First-principles data

With r2SCAN, we obtain for FeSc7Cl12 (space group R-3) an E above hull of 0.0 meV per atom, a cohesive energy (E_coh) of 4.45 eV per atom and a theoretical density of 2.82 g/cm^3. Calculations on AgInO(AsO4) (space group Pnma, #62) with r²SCAN+rVV10 yield an atomic volume of 13.5 Å³ per atom. Calculations on CrO3 (space group P21/c) with r²SCAN+rVV10 yield a V_zz(Cr) of -4.68 ×10²¹ V/m², a Cr-site field-gradient asymmetry parameter of 0.42, a magnitude of the Cr quadrupole coupling constant of 17.0 MHz and a highest zero-field quadrupole resonance frequency of the Cr nuclei of 8.73 MHz. Calculations on Nb3Bi (space group Pm-3n) with PET-OMAD-S (machine-learned potential) yield an arithmetic mean of the Voigt and Reuss shear moduli of 64.91 GPa, a polycrystalline Young's modulus (Hill) of 171.5 GPa, an elastic tensor component C11 of 270.1 GPa, an elastic tensor component C12 of 104.6 GPa, an elastic tensor component C44 of 55.14 GPa and a highest Gamma-point phonon wavenumber of the calculated cell of 212.0 cm-1. Calculations on ZnScCrO4 (space group Imma, #74) with r²SCAN+U yield a K/G of 2.28, a v_l of 7.62 km/s, a shear wave velocity of 4.01 km/s, a Debye velocity of 4.48 km/s, a T_Debye of 599 K and a minimum phonon thermal conductivity of 1.8 W m⁻¹ K⁻¹. Calculations on BaIn2Si3O10 (space group P21/m) with r2SCAN yield a V_zz(Ba) of 11.4 ×10²¹ V/m², a Ba-site field-gradient asymmetry parameter of 0.31, a magnitude of the Ba quadrupole coupling constant of 65.2 MHz, a highest zero-field quadrupole resonance frequency of the Ba nuclei of 33.1 MHz, a V_zz(In) of 6.57 ×10²¹ V/m² and an In-site field-gradient asymmetry parameter of 0.71. Calculations on O_i in MoO3 (space group Pna2_1, #33) with r²SCAN with HSE06 band edges yield a no. of unpaired electrons for defect charge +2 of 0.00, a no. of unpaired electrons for defect charge +1 of 1, a no. of unpaired electrons for defect charge 0 of 0.00 and a no. of unpaired electrons for defect charge -2 of 0.00. With HSE06+BSE, we obtain for C2H6Zn (space group P2_1/c, #14) (under 2 GPa) a binding energy of the first direct exciton of 1.242 eV, an energy of the lowest optically active exciton of 4.795 eV and an index of refraction at 589 nm (excitons included) of 1.962. Calculations on In3Ga3TeSe5Cl6 (space group P1) with HSE06 yield an enthalpy of formation of -0.92 eV per atom. Calculations on Ta5CN4 (space group P-6m2, #187) with r2SCAN yield an enthalpy of formation of -1.14 eV per atom. With r2SCAN, we obtain for Fr3MoH8 (space group I-42m) an E above hull of 0.0 meV per atom, a theoretical density of 5.73 g/cm^3 and a formation energy per atom including spin-orbit coupling of -0.210 eV per atom. Calculations on holes in Ag2HgGeTe4 (space group I-4) with HSE06 + spin-orbit coupling yield a Seebeck coefficient S at T = 900 K and doping concentration 1e+18 cm⁻³ of -62 uV/K, a Seebeck coefficient S at T = 900 K and doping concentration 1e+19 cm⁻³ of 305 uV/K, a Seebeck coefficient S at T = 900 K and doping concentration 1e+20 cm⁻³ of 213 uV/K and a Seebeck coefficient S at T = 900 K and doping concentration 1e+21 cm⁻³ of 84 uV/K. Calculations on Sr2GeO4(011) (space group P2_1/c, #14) with r2SCAN yield a surface energy per unit area of 0.91 J/m2. With r²SCAN+U, we obtain for CoSnF6 (space group R-3) a magnetic moment of 0.00 Bohr magnetons per atom. Calculations on MgMn4O8 (space group P-1, #2) with r²SCAN+U yield a magnetic moment of 0.00 Bohr magnetons per atom. Calculations on MgZnO2 (space group R-3m) with r2SCAN yield a G of 92 GPa and a Young's modulus of 236 GPa.